First-principles data

Compound & Space group & Case & Theory & Remark & Result \\
\hline
Ca2Cu2Zn15 & R-3m & neutral Ca vacancy, Ca-rich & r2SCAN & - & defect formation energy without geometry optimisation 3.05 eV; net moment change 0.0 μ_B \\
Sm3Si2O6Cl5 & C2/m & neutral O vacancy, site 4i at 0.05 0 0.19, O-rich & r2SCAN & - & defect formation energy without geometry optimisation 6.57 eV; change in total magnetization ΔM (4f moments not counted) 0.0 μ_B \\
FeAl & No. 123 & neutral Al vacancy (VAl), aluminum-rich environment & r2SCAN & - & defect formation energy without geometry optimisation 2.75 eV; net moment change 0.0 μ_B \\
sapphire (Al$_2$O$_3$) & - & neutral O vacancy (VO), oxygen-rich environment & r2SCAN & - & defect formation energy without geometry optimisation 7.54 eV; net moment change 0.0 μ_B \\
BaCu$_2$Se$_2$ & No. 62 & neutral Ba vacancy (VBa), barium-rich environment & r2SCAN & - & defect formation energy without geometry optimisation 4.45 eV; net moment change 0.0 μ_B \\
Sc$_3$Pd$_{12}$Sn & No. 123 & neutral Sc vacancy (VSc), Wyckoff position 1a at (0, 0, 0), Sc-rich limit & r2SCAN & - & defect formation energy without geometry optimisation 4.97 eV; net moment change 0.0 μ_B \\
Ba$_2$Mo$_3$As$_3$ & No. 187 & neutral As vacancy (VAs), 3j site at (0.49, 0.51, 0), As-rich conditions & r2SCAN & - & defect formation energy without geometry optimisation 3.57 eV; net moment change 0.0 μ_B \\
CuSi$_2$P$_3$ & No. 44 & neutral P vacancy (VP), P-rich growth, Wyckoff site 2b at x = 0, y = 0.5, z = 0.25 & r2SCAN & - & defect formation energy without geometry optimisation 2.77 eV; net moment change 0.0 μ_B \\
Dy2O2S & P-3m1 & neutral Dy vacancy, Dy-rich & r2SCAN & - & defect formation energy without geometry optimisation 14.01 eV; change in total magnetization ΔM (4f moments not counted) 1 μ_B \\
EuHgSn & No. 186 & neutral Hg vacancy (VHg), mercury-rich environment & r2SCAN & - & defect formation energy without geometry optimisation 1.24 eV; net moment change -1.1 μ_B \\
CuNbO$_3$ & No. 14 & neutral Cu vacancy (VCu), copper-rich environment & r2SCAN & - & defect formation energy without geometry optimisation 0.22 eV; net moment change 1 μ_B \\
Ca$_4$BiO(PO$_4$)$_3$ & No. 11 & neutral P vacancy (VP), Wyckoff 2e, x = 0.03, y = 0.25, z = 0.9, phosphorus-rich growth conditions & r2SCAN & - & defect formation energy without geometry optimisation 16.54 eV; net moment change 1 μ_B \\
Ag$_2$CdSiS$_4$ & No. 31 & neutral Ag vacancy (VAg), silver-rich environment & r2SCAN & - & defect formation energy without geometry optimisation 1.06 eV \\
ScCr$_6$Ge$_6$ & No. 38 & neutral Cr vacancy (VCr), 4c site (0.25, 0, 0.48), under Cr-rich conditions & r2SCAN & - & defect formation energy without geometry optimisation 0.75 eV; net moment change 4.4 μ_B \\
SrBi$_2$Ta$_2$O$_9$ & No. 139 & neutral O vacancy (VO), Wyckoff 4d, x = 0, y = 0.5, z = 0.25, oxygen-rich growth conditions & r2SCAN & - & defect formation energy without geometry optimisation 4.39 eV; net moment change 0.0 μ_B \\
BaB$_6$ & No. 221 & neutral B vacancy (VB), boron-rich environment & r2SCAN & - & defect formation energy without geometry optimisation 5.58 eV; net moment change 0.0 μ_B \\
In$_4$As$_3$P & No. 25 & neutral In vacancy (VIn), In-rich growth, Wyckoff site 1b at x = 0, y = 0.5, z = 0.02 & r²SCAN+rVV10 & ends as As on In's site beside a vacancy of As & defect formation energy without geometry optimisation 4.61 eV \\
Nd$_2$CdGe$_2$ & No. 127 & neutral Ge vacancy (VGe), germanium-rich environment & r2SCAN & - & defect formation energy without geometry optimisation 2.08 eV \\
chalcopyrite CuGaS2 & I-42d & neutral Ga vacancy, Ga-rich & r2SCAN & - & defect formation energy without geometry optimisation 3.80 eV \\
CaSbS$_2$F & No. 129 & neutral S vacancy (VS), 2c site (0.25, 0.25, 0.38), under S-rich conditions & r²SCAN+rVV10 & Another defect let the crystal relax to a form that is 11 meV per atom lower, so the crystal is unstable at 0 K, and these numbers are for the undistorted form & defect formation energy without geometry optimisation 1.61 eV; net moment change 0.0 μ_B \\
Pb4Zr3TiO12 & I4mm & neutral Zr vacancy, site 4b at 0 0.5 0.28, Zr-rich & r2SCAN & Another defect let the crystal relax to a form that is 3 meV per atom lower, so the crystal is unstable at 0 K & defect formation energy without geometry optimisation 18.40 eV; net moment change 2 μ_B \\
rock-salt MgSe & Fm-3m & neutral Mg vacancy, Mg-rich & r2SCAN & - & defect formation energy without geometry optimisation 5.21 eV; net moment change 0.0 μ_B \\
Ca$_3$AlO & No. 221 & neutral O vacancy (VO), oxygen-rich environment & r2SCAN & - & defect formation energy without geometry optimisation 7.08 eV; net moment change 1 μ_B \\
Bi3ScS6 & R-3 & neutral Bi vacancy, Bi-rich & r²SCAN+rVV10 & - & defect formation energy without geometry optimisation 5.10 eV; net moment change 0.8 μ_B \\
BaCO$_3$ & No. 59 & neutral Ba vacancy (VBa), barium-rich environment & r2SCAN & - & defect formation energy without geometry optimisation 10.46 eV; net moment change 1.9 μ_B \\
La$_5$Si$_2$P$_2$ & No. 64 & neutral Si vacancy (VSi), silicon-rich environment & r²SCAN+rVV10 & - & defect formation energy without geometry optimisation 2.93 eV \\
IrS$_2$ & No. 62 & neutral Ir vacancy (VIr), 4c site (0.3, 0.25, 0.06), under Ir-rich conditions & r2SCAN & - & defect formation energy without geometry optimisation 3.33 eV \\
η-Nb$_3$Fe$_3$N & - & neutral Fe vacancy (VFe), 16c site (0, 0, 0), under Fe-rich conditions & r2SCAN & - & defect formation energy without geometry optimisation 2.49 eV; net moment change -4.4 μ_B \\
IrB & No. 63 & neutral Ir vacancy (VIr), iridium-rich environment & r2SCAN & - & defect formation energy without geometry optimisation 3.68 eV; net moment change 0.0 μ_B \\
Ag$_2$AlBS$_4$ & No. 82 & neutral Al vacancy (VAl), aluminum-rich environment & r2SCAN & - & defect formation energy without geometry optimisation 5.88 eV; net moment change 1 μ_B \\
CaNb$_4$O$_{11}$ & No. 182 & neutral Nb vacancy (VNb), Wyckoff site 6g, x = 0.64, y = 0, z = 0, niobium-rich environment & r2SCAN & - & defect formation energy without geometry optimisation 19.50 eV; net moment change 1 μ_B \\
Ag$_2$CdSiSeS$_3$ & No. 8 & neutral Si vacancy (VSi), silicon-rich environment & r2SCAN & - & defect formation energy without geometry optimisation 6.34 eV; net moment change 0.0 μ_B \\